[HISS+SOC] Al2In2P3Sb (Pmm2): enthalpy of mixing ΔH_mix from the Pmm2 end members In4P3Sb and Al4P3Sb = 16.99 meV atom⁻¹